Calculated properties

r2SCAN meta-GGA gives MgCd2O3 in P-3m1 (at 300 K) a κ_L,a of 6.5 W/(m K), a b-direction phonon thermal conductivity k_ph of 6.5 W/(m K) and a lattice thermal conductivity along [001] of 6.0 W/(m K).